Calculated properties

Q: What does DFT-HSE06 give for Pd3CuAg2 (#164)?
A: The conventional cell volume (Z = 1) is 92.95 Å³.

Task: estimate the r²SCAN+rVV10 result for C14H10Br2Cu2N4 (#14).
Answer: conventional cell volume (Z = 2) 729.0 Å³

Q: What does DFT-r2SCAN give for TaNbWMo (#99)?
A: The conventional cell volume is 66.82 Å³ and the number of atoms in the cell is 4.

Q: What does PET-MAD-S 1.6 (machine-learned potential) give for Pd8Pb3Si (#187)?
A: The conventional cell volume (12 atoms) is 207.8 Å³.

Q: What does DFT-r2SCAN give for Cs2AgGeCl5 (Ima2)?
A: The conventional cell volume is 1220 Å³ and the number of atoms in the cell is 36.

Q: What does DFT-PBEsol give for B4AlN2As3 (R3m)?
A: The conventional cell volume (hexagonal axes) is 347.1 Å³ and the number of atoms in the cell is 30.

Task: estimate the EAM (force field) result for Au (Im-3m).
Answer: conventional cell volume (2 atoms) 34.51 Å³ and volume per atom 17.25 Å³

Task: estimate the DFT-PBEsol result for BaB2C2 (#140).
Answer: conventional cell volume (Z = 4) 259.6 Å³

Q: What does GFN1-xTB (tight binding) give for wurtzite gallium arsenide?
A: The conventional cell volume (Z = 2) is 96.31 Å³.

Q: What does DFT-HSE06 give for Li2ZnB2O5 (#14)?
A: The conventional cell volume (40 atoms) is 319.2 Å³.

Task: estimate the rVV10 result for C2N2S3 (Pnma).
Answer: conventional cell volume (28 atoms) 525.0 Å³

Task: estimate the DFT-PBEsol result for Lu3HfPd4 (#8).
Answer: conventional cell volume (Z = 2) 314.3 Å³

Q: What does DFT-r2SCAN give for fergusonite LaNbO4 (C2/c)?
A: The conventional cell volume is 335.7 Å³ and the number of atoms in the cell is 24.

Q: What does DFT-r2SCAN give for lithium thiogallate (LiGaS2) (#33)?
A: The conventional cell volume (Z = 4) is 321.0 Å³.

Q: What does DFT-r2SCAN give for Zr4GaPbC2 (#187)?
A: The conventional cell volume is 142.5 Å³, the number of atoms in the cell is 8 and the volume per atom is 17.81 Å³.

Q: What does r²SCAN+rVV10 give for Zr3TiO8 (P21)?
A: The conventional cell volume is 268.3 Å³ and the number of formula units Z is 2.

Task: estimate the DFT-PBEsol result for Au2GaPb2 (#36).
Answer: conventional cell volume (20 atoms) 497.7 Å³

Task: estimate the DFT-r2SCAN result for Cu2O (Pn-3m).
Answer: conventional cell volume 77.12 Å³, number of atoms in the cell 6 and volume per atom 12.85 Å³

Task: estimate the SG4 result for Li2Al (#65).
Answer: conventional cell volume 192.3 Å³, number of atoms in the cell 12 and volume per atom 16.02 Å³

Task: estimate the EAM (force field) result for Zr2Co3Ni (#166).
Answer: conventional cell volume (hexagonal axes, Z = 3) 247.8 Å³ and volume per atom 13.77 Å³

Task: estimate the r²SCAN+rVV10 result for cesium strontium chloride (CsSrCl3) (#127).
Answer: conventional cell volume 346.2 Å³, number of formula units Z 2 and volume per atom 34.62 Å³

Task: estimate the DFT-r2SCAN result for RhAu5 (#38).
Answer: conventional cell volume 203.4 Å³ and number of atoms in the cell 12

Q: What does PBE+D3(BJ) give for InNbS2Se2 (#6)?
A: The conventional cell volume (6 atoms) is 137.6 Å³ and the volume per atom is 22.94 Å³.

Task: estimate the DFT-r2SCAN result for Yb2Ta4C5 (P-3m1).
Answer: conventional cell volume (11 atoms) 146.3 Å³